PET-OMat-S (machine-learned potential) run on Cs2CdClI3 (space group Immm) finished: unit-cell volume = 641.7 Å³, number of formula units Z = 2